At the r2SCAN+rVV10 level, BiLa₄Sb₂ (I4̄2d, no. 122) shows a volume of the conventional unit cell of 923.7 Å³ and a number of atoms in the cell of 28.
At the DFT-r2SCAN level, BeBF₅ (P6₃mc, no. 186) shows a volume of the conventional unit cell (42 atoms) of 734.6 Å³.
At the rev-vdW-DF2 level, Ag₃PO₄ (P4̄3n, no. 218) shows a volume of the conventional unit cell of 220.2 Å³ and a number of formula units Z of 2.
At the DFT-r2SCAN level, Cu₂SrBaAs₂ (P3̄m1, no. 164) shows a volume of the conventional unit cell of 142.0 Å³ and a number of formula units Z of 1.
According to PBE+D3(BJ), YAsSe2Te2 (P-6m2) has a volume of the conventional unit cell of 161.6 Å³ and a number of formula units Z of 1.
At the optB88-vdW level, Sn₂CoMn₃V₂ (R3m, no. 160) shows a volume of the conventional unit cell (hexagonal axes, 24 atoms) of 321.8 Å³ and a volume per atom of 13.41 Å³.
At the PET-MAD-S 1.6 (machine-learned potential) level, TiGe₃O₈ (P3m1, no. 156) shows a volume of the conventional unit cell (Z = 1) of 258.2 Å³.
At the OFR2 level, Nb₂W₂CN (P3m1, no. 156) shows a volume of the conventional unit cell (Z = 1) of 78.06 Å³.
According to DFT-PBEsol, GaNbP (P6̄2m, no. 189) has a volume of the conventional unit cell (9 atoms) of 138.4 Å³ and a volume per atom of 15.38 Å³.
At the DFT-r2SCAN level, Cu3Se2 (P-421m) shows a volume of the conventional unit cell of 173.4 Å³ and a number of formula units Z of 2.
According to r2SCAN+rVV10, Co₂P (Amm2, no. 38) has a volume of the conventional unit cell (18 atoms) of 189.9 Å³.
At the DFT-r2SCAN level, Ga₉Ta₆Ti₂₄CsC₁₈O₆ (P6̄2m, no. 189) shows a volume of the conventional unit cell of 860.8 Å³, a number of formula units Z of 1 and a volume per atom of 13.45 Å³.
According to DFT-HSE06, scotlandite (PbSO₃) has a volume of the conventional unit cell (Z = 2) of 150.1 Å³ and a volume per atom of 15.01 Å³.
At the DFT-PBEsol level, SnSi3C2Ge2 (P3m1) shows a volume of the conventional unit cell (8 atoms) of 135.6 Å³.
At the DFT-r2SCAN level, CoRuSc₄ (I422, no. 97) shows a volume of the conventional unit cell (12 atoms) of 230.0 Å³.
According to DFT-r2SCAN, In₂Pd (I4/mcm, no. 140) has a volume of the conventional unit cell (12 atoms) of 246.0 Å³.